{"compound": "Rb3VF6", "space_group": "P-1", "method": "r²SCAN+U", "energy above hull [meV/atom]": 0.0, "density [g/cm³]": 3.78}